Simulation summary

Formula, Space group, Method, N 2p electron count per atom (filled states), Centroid of the occupied N 2p PDOS (E_VBM = 0) [eV], I 5p electron count per atom (filled states), Centroid of the occupied I 5p PDOS (E_VBM = 0) [eV]
C6H10INO2, P-1, r2SCAN+rVV10, 3.9, -5.00, 5.1, -0.77